At the LDA+U level, monoclinic zirconium orthogermanate (ZrGeO$_4$) (Cm, #8) (at the lattice parameters of TiGeO$_4$) shows a computed electronic band gap of 3.44 eV. According to r²SCAN, orthorhombic PdPt$_2$Bi (Imma, #74) has an electric field gradient V$_{zz}$ at Pd of 5.61 ×10²¹ V/m², an asymmetry parameter of the electric field gradient at Pd of 0.50, a magnitude of the Pd quadrupole coupling constant of 89.6 MHz, a highest Pd NQR frequency of 25.7 MHz, an electric field gradient V$_{zz}$ at Bi of -13.0 ×10²¹ V/m² and an asymmetry parameter of the electric field gradient at Bi of 0.96. According to r2SCAN+rVV10 and HSE06, monoclinic C$_{12}$H$_6$KN$_4$O$_2$S (P2$_1$/m, #11) has a frequency ω of the strongest infrared-active mode of 1124 1/cm, an intensity of the strongest IR band of 1380 km/mol, a total IR intensity of 4451 km/mol and a highest polar LO phonon frequency of 3204 1/cm. According to HSE06, orthorhombic NaCrTiO$_4$ (Imma, #74) has a computed min. direct gap of 3.48 eV. At the r2SCAN+rVV10 level, monoclinic C$_{12}$H$_{12}$CoN$_{10}$O$_2$S$_2$ (P2$_1$/c, #14) shows a mean atoms-in-molecules (AIM) basin volume for Co of 9.1 Å^3, a mean atoms-in-molecules (AIM) basin volume for C of 9.2 Å^3, a mean atoms-in-molecules (AIM) basin volume for O of 17.7 Å^3, a mean atoms-in-molecules (AIM) basin volume for N of 14.5 Å^3, a mean atoms-in-molecules (AIM) basin volume for H of 4.7 Å^3 and a mean atoms-in-molecules (AIM) basin volume for S of 31.7 Å^3. At the r2SCAN+rVV10 with HSE06 band edges level, Ba$_2$In$_2$O$_5$ (100) [Ima2] on CaHCl (001) [P4/nmm] shows a valence-band offset (film minus the substrate) of 0.0370 eV and a conduction-band offset (film minus the substrate) of -2.71 eV. According to PBEsol, BaCaS2 (R-3m) (+0.8% biaxial strain in the (0001) plane) has a lowest zone-center optical phonon frequency (negative if imaginary) of 106.4 1/cm. At the r2SCAN with hybrid band edges level, a film of a-TiO$_2$ on 4H-SiC (remark: a learned potential made the glass) shows a valence-edge offset (hole barrier) of 1.80 eV. According to r²SCAN, tetragonal Ti$_{10}$CoSnSb$_4$ (I422, #97) has a bulk elastic modulus of 126 GPa. According to r2SCAN+D3(BJ), tetragonal Li$_2$LaAlO$_4$ (I$\bar{4}$2m, #121) ((110) in-plane biaxial strain of +1.6%) has a computed electronic band gap of 5.30 eV. At the r2SCAN with HSE06 band edges level, a magnesium atom occupying an yttrium lattice site in rhombohedral RbYO$_2$ (R$\bar{3}$m, #166) shows a charge-state transition level (0/-) referenced to the VBM of 1.25 eV and a charge-state transition level (0/-) under the CBM of 3.91 eV. According to r2SCAN+rVV10, monoclinic Co(IO$_3$)$_2$·4H$_2$O (P2$_1$/c, #14) has a Co 3d orbital occupancy per atom of 7.2, a mean energy of the filled cobalt 3d states measured from the valence band edge of -1.74 eV, a H 1s orbital occupancy per atom of 0.3, a mean energy of the filled hydrogen 1s states measured from the valence band edge of -8.71 eV, an I 5p orbital occupancy per atom of 2.2 and a mean energy of the filled iodine 5p states measured from the valence band edge of -6.67 eV. According to r²SCAN, rhombohedral Fe$_4$Co$_3$ (R$\bar{3}$m, #166) has a normalized volume derivative of the magnetic moment, (V/M)(dM/dV) of 0.41 and a K of 198 GPa. According to r²SCAN, monoclinic LaYTa$_2$O$_8$ (P2, #3) ((001) in-plane biaxial strain of +2.4%) has a computed smallest direct gap of 4.685 eV. At the r2SCAN+rVV10 level, rhombohedral LaIBrF (R3m, #160) shows an electric field gradient V$_{zz}$ at La of 12.4 ×10²¹ V/m², an asymmetry parameter of the electric field gradient at La of 0.00, a magnitude of the La quadrupole coupling constant of 61.8 MHz, a highest La NQR frequency of 13.2 MHz, an electric field gradient V$_{zz}$ at I of 7.09 ×10²¹ V/m² and an asymmetry parameter of the electric field gradient at I of 0.00. According to r2SCAN+rVV10, C11H16O5 (P-1) has a C 2p orbital occupancy per atom of 2.7, a mean energy of the filled carbon 2p states measured from the valence band edge of -4.88 eV, a H 1s orbital occupancy per atom of 0.7, a mean energy of the filled hydrogen 1s states measured from the valence band edge of -5.16 eV, an O 2p orbital occupancy per atom of 4.6 and a mean energy of the filled oxygen 2p states measured from the valence band edge of -4.24 eV. According to r²SCAN, orthorhombic ordered Sr$_{0.5}$Ca$_{2.5}$Mg (Immm, #71) has an average volume per atom of 39.9 Å^3/atom. According to r2SCAN+rVV10, tetragonal La$_2$AgBi (P4/mmm, #123) has an interband imaginary permittivity ε″ at 3 eV of 12 and an interband imaginary permittivity ε″ at 5 eV of 8.0. At the HSE06 level, the (001) surface of Ta10Nb (C2/m) (14.2 Å film) (remark: doubtful: it includes the strain energy of another functional's geometry) shows a surface formation energy of 2.79 J/m². At the r²SCAN level, TiIrPtAl (I-4m2) shows a plasma frequency ω$_p$ of 2.36 eV, a root-mean-square Fermi velocity of 4.83 ×10⁵ m/s, a ρ$_0$ × λ of 45.2 ×10⁻¹⁶ Ω m², a smallest principal plasma frequency of 1.60 eV, a max. plasma freq. of 3.40 eV and a ρ × λ (best axis) of 23.0 ×10⁻¹⁶ Ω m². At the r²SCAN level, tetragonal MgZrIn$_2$ (I4/mmm, #139) shows a reflectivity for light of wavelength 450 nm of 50 %, a reflectivity for light of wavelength 550 nm of 52 %, a reflectivity for light of wavelength 633 nm of 54 % and a reflectivity for light of wavelength 650 nm of 54 %. According to r²SCAN, monoclinic ordered In$_{0.4}$Ga$_{0.2}$Al$_{0.4}$P$_{0.6}$Sb$_{0.4}$ (Cm, #8) has an average volume per atom of 25.7 Å^3/atom. At the LDA level, PtSSe (P63mc) shows a ΔE$_f$ of -0.45 eV/atom. According to r2SCAN+U, Ba2NdCu2NbO8 (P4/mmm) (remark: 4f levels left out) has an energy above hull (E$_{hull}$) of 0.0 meV atom⁻¹, a D$_{calc}$ of 6.76 g/cc and a net magnetic moment excluding 4f moments of 0.00 μB per formula unit. At the r²SCAN level, monoclinic calcium pyrovanadate (Ca$_2$V$_2$O$_7$) (C2/m, #12) shows an energy above hull (E$_{hull}$) of 0.0 meV atom⁻¹, a cohesion energy of 6.05 eV/atom and a D$_{calc}$ of 3.02 g/cc. According to r²SCAN, orthorhombic BaLa$_{14}$Y (Amm2, #38) has a Ba 5p orbital occupancy per atom of 5.8, a centroid of the occupied Ba 5p PDOS (E$_F$ = 0) of -13.84 eV, a La 5d orbital occupancy per atom of 2.3, a centroid of the occupied La 5d PDOS (E$_F$ = 0) of -0.94 eV, a La 4f orbital occupancy per atom of 0.1 and a centroid of the occupied La 4f PDOS (E$_F$ = 0) of -0.64 eV. At the HSE06 level, a defect pair of a sulfur atom occupying an arsenic lattice site and a gallium vacancy in CuAu-I ordered In$_{0.5}$Ga$_{0.5}$As (P$\bar{4}$m2, #115) (ordered alloy) (remark: S_As–v_Ga(0) may not be converged; v_Ga can rearrange into a lower defect) shows a binding energy of the complex (E$_F$ at the VBM, positive if bound) of 0.87 eV and a binding energy of the complex (neutral defects, positive if bound) of 1.50 eV. According to r²SCAN, FeVAs2 (P2_1/m, No. 11) has a modulus of elasticity in shear of 75 GPa and a modulus of elasticity in tension of 178 GPa. According to r²SCAN, tetragonal CrMnIr$_2$ (P4/mmm, #123) has a density of states at the Fermi energy including spin-orbit interaction of 0.76 per eV per atom and a cohesive energy with SOC of 5.25 eV/atom. At the r²SCAN level, the (110) surface of Ga2Ge2O7 (C2/m) (ending in 2 O over Ga, from the bulk band edges) shows a surface electron affinity χ of 5.31 eV. According to r2SCAN+rVV10 with HSE06 band edges, RuAl$_2$ (001) [Fddd] with a VB$_2$ (10$\bar{1}$1) [P6/mmm] overlayer (remark: this method failed a lab check: a barrier's change between two metals on one substrate) has an electron injection barrier of 0.52 eV and a hole injection barrier of 0.07 eV. At the r2SCAN+rVV10 level, Sr3BiN (P63/mmc) shows an energy above hull (E$_{hull}$) of 19 meV atom⁻¹, a cohesion energy of 3.73 eV/atom, a D$_{calc}$ of 5.55 g/cc and a formation energy per atom including spin-orbit coupling of -1.075 eV/atom.